Simulation summary

r²SCAN gives NaPtIO6 (space group P-31c) a field gradient Vzz (Na) of -0.51 ×10²¹ V/m², a field gradient's asymmetry (Na) of 0.00, a quadrupole coupling size (Na) of 1.29 MHz, a highest NQR line (Na) of 0.646 MHz, a field gradient Vzz (I) of 8.50 ×10²¹ V/m² and a field gradient's asymmetry (I) of 0.00.
r²SCAN gives a (010)-oriented orthorhombic Y3ThN4 surface (space group Cmmm) a surface energy of 1.15 J/m2.
r²SCAN predicts that Zr2Te3 (space group R-3) has a volume of 28.9 Å³/atom.
HSE06 + spin-orbit coupling predicts that monoclinic BaAg2GeSe2S2 (space group C2) has a undoped conductivity over relaxation time (600 K) of 1e-05 ×10¹⁸ per Ω m s and a undoped conductivity over relaxation time (900 K) of 0.0013 ×10¹⁸ per Ω m s.
mBEEF predicts that YRu2AsP (space group Fmm2) has a density of states within about 0.4 eV of the Fermi level of 0.340 states/eV per atom.
r²SCAN gives tetragonal NiPdCu2 (space group P4/mmm) a permittivity at 633 nm (ε1) of -11 and a permittivity at 633 nm (ε2) of 19.
GGA-PBEsol predicts that LaYSbBi (space group R3m) (-2% uniaxial strain along [11-20]) has a density of states within about 0.2 eV of the Fermi level of 0.167 states/eV per atom, a mean Fermi velocity of 6.119 10⁵ m/s, an energy relative to the unstrained cell of 2.365 meV/atom and a uniaxial stress, positive in tension of -1.205 GPa.
r²SCAN predicts that orthorhombic ordered Ba0.75Sr0.25Po (space group Cmmm) has a r2SCAN gap without the coupling of 1.80 eV.
r2SCAN shifted to the HSE06 gap + spin-orbit coupling predicts that tetragonal Ba2AtBr3 (space group P-4m2) has an onset of direct absorption at 1 per μm of 4.44 eV, a calculated onset above band gap of 0.29 eV, an onset of direct absorption at 10 per μm of 4.84 eV, a direct absorption at 589 nm of 0.00 per μm and an efficiency of an ideal solar cell 0.5 μm thick by direct absorption of 0.0 %.
a fit to the RPA's screening (on r2SCAN's bands) gives tetragonal LaVO4 (space group I41/a) an inverse range of the screening of 1.41 Å⁻¹.
r2SCAN+U+rVV10 gives C2H6FeO6 (space group P21/c) an electrons per atom (filled shells, O 2p) of 4.9 and a band centre from the valence band top (filled shells, O 2p) of -5.29 eV.
HSE predicts that orthorhombic Ba2Ag2O5 (space group Pbam) has a calculated least direct gap of 0.63 eV and a calculated band gap with spin-orbit coupling of 0.29 eV.
r2SCAN+D3(BJ)-ATM gives SrSiTeO6 (space group P-6c2) a lowest optical phonon at the zone centre (negative if imaginary) of 66.07 cm⁻¹, a mean electronic relative permittivity of 3.139, a long-wavelength refractive index (mean over directions) of 1.772 and a birefringence (extraordinary less ordinary index) of -0.134.
r2SCAN+rVV10 with HSE06 band edges predicts that Pa-3 PtP2(110) on Pnma MoO3(100) has a valence offset (film less substrate) of 2.37 eV and a conduction offset (film less substrate) of 0.923 eV.
r2SCAN+rVV10 gives Ba2SrYSe4 (space group P2/m) an interband ε2 (3 eV) of 0.15 and an interband ε2 (5 eV) of 5.3.
r²SCAN gives hexagonal Y6FeSb2 (space group P-62m) (wavelength: 555, thickness: 10) a yellowness b* of 6, a chroma C* of 6, a share of sunlight that a flat surface absorbs of 52 %, a transmittance of daylight through a film 10 nm thick of 38 %, a width of the hyperbolic range of photon energy of 0.00 eV and a contrast of the reflectance between polarisations at 555 nm of 5 points.
r2SCAN+rVV10 predicts that Ba2NAt (space group R-3m) has an electron density of states mass of 1.4 m_e, an effective density of conduction states at 300 K of 4.2e+19 per cm³, a distance to the next conduction band of 1.61 eV, a hole mass of 1.9 m_e, a hole density of states mass of 4.7 m_e and an effective density of valence states at 300 K of 2.6e+20 per cm³.
r2SCAN + spin-orbit coupling predicts that HfCoP (space group Pnma) (remark: The undoped crystal's own electrons and holes change the coefficient by 10 μV/K or more up to 10²¹ per cm³ at 300 K, up to 10²¹ at 600 K and up to 10²¹ at 900 K, and the second set's often at heavier doping and lower temperature too. Those values, of which some even have their sign reversed, hang on the overlap, and on giving electrons and holes the same relaxation time. r2SCAN can close a real gap. HSE06 gives these bands no gap) has a undoped Seebeck coefficient (c, 300 K) of -77 μV/K, a undoped Seebeck coefficient (c, 600 K) of -72 μV/K and a undoped Seebeck coefficient (c, 900 K) of -70 μV/K.
r2SCAN+rVV10 shifted to the HSE06 gap gives C10H6CdN10O6 (space group C2/c) an onset of direct absorption at 1 per μm of 2.94 eV, a calculated onset above band gap of 0.03 eV, an onset of direct absorption at 10 per μm of 3.88 eV, a direct absorption at 589 nm of 0.00 per μm and an efficiency of an ideal solar cell 0.5 μm thick by direct absorption of 4.2 %.
r2SCAN + spin-orbit coupling gives rhombohedral AgBiS2 (space group R-3m) (remark: The undoped crystal's own electrons and holes change the coefficient by 10 μV/K or more up to 10¹⁹ per cm³ at 600 K and up to 10²⁰ at 900 K, and the second set's often at heavier doping and lower temperature too. Those values hang on the gap, and on giving electrons and holes the same relaxation time. r2SCAN usually makes a gap too narrow. HSE06 gives these bands a gap of 0.67 eV) a undoped Seebeck coefficient with scattering by density of states (300 K) of -518 μV/K, a undoped Seebeck coefficient with scattering by density of states (600 K) of -244 μV/K and a undoped Seebeck coefficient with scattering by density of states (900 K) of -145 μV/K.
r²SCAN gives a (110)-oriented full-Heusler Pd2MnGe surface (terminated by Pd2MnGe over Pd2MnGe) a surface energy of 1.07 J/m2.
HSE gives a (010)-oriented Tutton's salt K2Fe(SO4)2·6H2O surface (terminated by O over H, from the bulk band edges) a surface electron affinity of 0.86 eV.
mBEEF gives cubic Ni2PbO4 (space group Fd-3m) a density of states within about 0.4 eV of the Fermi level of 0.219 states/eV per atom, a spin polarisation near the Fermi level of 81.36 % and a largest spin moment on one atom of 1.621 μB.
HSE predicts that the Al_{Hf}–N_{O} center in monoclinic HfO2 (remark: Al_Hf–N_O(+4) has rearranged away from the named sites; shallow levels aren't counted) has a highest stable charge of 4 e.